DFT-r2SCAN predicts that Ba3MgNbO9Ta in P3m1, trigonal has a mean on site force constant (Ba) of 115 N/m, a mean on site force constant (Mg) of 140 N/m, a mean on site force constant (Ta) of 500 N/m, a mean on site force constant (Nb) of 481 N/m and a mean on site force constant (O) of 182 N/m.

DFT-r2SCAN gives Au2Ge2Sr in I4/mmm, tetragonal a mean on site force constant (Sr) of 60 N/m, a mean on site force constant (Au) of 57 N/m and a mean on site force constant (Ge) of 102 N/m.

DFT-r2SCAN predicts that Lu2(CN2)3 in R-3c has a mean on site force constant (Lu) of 223 N/m, a mean on site force constant (C) of 901 N/m and a mean on site force constant (N) of 523 N/m.

r²SCAN+rVV10 gives C4H8Cl2NpO3 in C2/c, monoclinic a mean on site force constant (Np) of 762 N/m, a mean on site force constant (H) of 230 N/m, a mean on site force constant (C) of 800 N/m, a mean on site force constant (O) of 326 N/m and a mean on site force constant (Cl) of 67 N/m.

DFT-r2SCAN predicts that Pt3Ga7 in Im-3m has a mean on site force constant (Pt) of 177 N/m and a mean on site force constant (Ga) of 96 N/m.

DFT-r2SCAN predicts that ordered BeGe0.5Si0.5As2 in I-4, tetragonal has a mean on site force constant (Be) of 131 N/m, a mean on site force constant (Ge) of 206 N/m, a mean on site force constant (Si) of 223 N/m and a mean on site force constant (As) of 191 N/m.

r²SCAN+U gives NiGaF6 in R-3 a mean on site force constant (Ni) of 369 N/m, a mean on site force constant (Ga) of 326 N/m and a mean on site force constant (F) of 143 N/m.

r²SCAN+rVV10 predicts that CeSe2S in P21/m has a mean on site force constant (Ce) of 161 N/m, a mean on site force constant (Se) of 110 N/m and a mean on site force constant (S) of 94 N/m.

r²SCAN+rVV10 gives FPtSe2 in P-1, triclinic a mean on site force constant (Pt) of 261 N/m, a mean on site force constant (Se) of 179 N/m and a mean on site force constant (F) of 85 N/m.

DFT-r2SCAN gives Ag3P2S8Y in C2/c, monoclinic a mean on site force constant (Ag) of 41 N/m, a mean on site force constant (Y) of 121 N/m, a mean on site force constant (P) of 362 N/m and a mean on site force constant (S) of 148 N/m.

r²SCAN+U predicts that MnNa6O4 in P6_3mc, hexagonal has a mean on site force constant (Na) of 62 N/m, a mean on site force constant (Mn) of 199 N/m and a mean on site force constant (O) of 107 N/m.

r²SCAN+rVV10 gives AgCs2NbSe4 in Fddd, orthorhombic a mean on site force constant (Cs) of 26 N/m, a mean on site force constant (Ag) of 66 N/m, a mean on site force constant (Nb) of 349 N/m and a mean on site force constant (Se) of 113 N/m.

r²SCAN+U gives BiInMnO6 in P-31c, trigonal a mean on site force constant (Bi) of 472 N/m, a mean on site force constant (Mn) of 449 N/m, a mean on site force constant (In) of 194 N/m and a mean on site force constant (O) of 208 N/m.

DFT-r2SCAN predicts that ordered CuIn0.75Al0.25Se2 in P1, triclinic has a mean on site force constant (Cu) of 58 N/m, a mean on site force constant (In) of 134 N/m, a mean on site force constant (Al) of 157 N/m and a mean on site force constant (Se) of 133 N/m.

DFT-r2SCAN predicts that Ga5Mn2 in P4/mbm, tetragonal has a mean on site force constant (Mn) of 125 N/m and a mean on site force constant (Ga) of 101 N/m.

DFT-r2SCAN gives MgIn2SnO6 in R3 a mean on site force constant (Mg) of 147 N/m, a mean on site force constant (In) of 268 N/m, a mean on site force constant (Sn) of 426 N/m and a mean on site force constant (O) of 203 N/m.

r²SCAN+U gives O6TaTiV2 in P1, triclinic a mean on site force constant (Ti) of 246 N/m, a mean on site force constant (Ta) of 434 N/m, a mean on site force constant (V) of 234 N/m and a mean on site force constant (O) of 204 N/m.

DFT-r2SCAN gives MoO12P2Zr2 in Pbcn, orthorhombic a mean on site force constant (Zr) of 389 N/m, a mean on site force constant (Mo) of 997 N/m, a mean on site force constant (P) of 1009 N/m and a mean on site force constant (O) of 323 N/m.

r²SCAN+U gives Ni2FeRhO6 in R3 a mean on site force constant (Ni) of 237 N/m, a mean on site force constant (Fe) of 205 N/m, a mean on site force constant (Rh) of 521 N/m and a mean on site force constant (O) of 196 N/m.

DFT-r2SCAN predicts that BaGa2O4 in Ama2, orthorhombic has a mean on site force constant (Ba) of 89 N/m, a mean on site force constant (Ga) of 386 N/m and a mean on site force constant (O) of 227 N/m.

DFT-r2SCAN predicts that Al8Cr4La in I4/mmm, tetragonal has a mean on site force constant (La) of 129 N/m, a mean on site force constant (Cr) of 141 N/m and a mean on site force constant (Al) of 108 N/m.

DFT-r2SCAN predicts that Al7Cu16Er6 in Fm-3m, cubic has a mean on site force constant (Er) of 118 N/m, a mean on site force constant (Cu) of 90 N/m and a mean on site force constant (Al) of 128 N/m.

r²SCAN+rVV10 gives zinc-blende InSb in F-43m a mean on site force constant (In) of 111 N/m and a mean on site force constant (Sb) of 130 N/m.

DFT-r2SCAN gives Ba4Ir6O19 in I23 a mean on site force constant (Ba) of 90 N/m, a mean on site force constant (Ir) of 642 N/m and a mean on site force constant (O) of 212 N/m.

r²SCAN+rVV10 gives ordered SnSe0.5S0.5 in Pmn2_1, orthorhombic a mean on site force constant (Sn) of 78 N/m, a mean on site force constant (Se) of 85 N/m and a mean on site force constant (S) of 82 N/m.

r²SCAN+rVV10 gives Ba2Br2FH in P-4m2, tetragonal a mean on site force constant (Ba) of 88 N/m, a mean on site force constant (H) of 39 N/m, a mean on site force constant (Br) of 45 N/m and a mean on site force constant (F) of 58 N/m.

DFT-r2SCAN predicts that La8O8Te3Se in P4/mmm has a mean on site force constant (La) of 180 N/m, a mean on site force constant (O) of 135 N/m, a mean on site force constant (Te) of 56 N/m and a mean on site force constant (Se) of 41 N/m.

DFT-r2SCAN predicts that CuSc5Se8 in F-43m, cubic has a mean on site force constant (Cu) of 46 N/m, a mean on site force constant (Sc) of 123 N/m and a mean on site force constant (Se) of 107 N/m.

DFT-r2SCAN predicts that AgIn5O8 in F-43m, cubic has a mean on site force constant (Ag) of 72 N/m, a mean on site force constant (In) of 247 N/m and a mean on site force constant (O) of 170 N/m.

DFT-r2SCAN gives NdPd3S4 in Pm-3n, cubic a mean on site force constant (Nd) of 85 N/m, a mean on site force constant (Pd) of 140 N/m and a mean on site force constant (S) of 148 N/m.

DFT-r2SCAN gives LaPPd in P6_3/mmc, hexagonal a mean on site force constant (La) of 94 N/m, a mean on site force constant (Pd) of 90 N/m and a mean on site force constant (P) of 113 N/m.

DFT-r2SCAN gives Cu2LuO4 in I4_1/a, tetragonal a mean on site force constant (Lu) of 199 N/m, a mean on site force constant (Cu) of 322 N/m and a mean on site force constant (O) of 209 N/m.